DFT results

Calculations on the cubic ZnS(110)/cubic BAs(110) heterojunction with r²SCAN+rVV10 with HSE06 band edges yield a valence-band edge of ZnS above that of BAs of -1.63 eV and a conduction-band edge of ZnS above that of BAs of 0.0161 eV.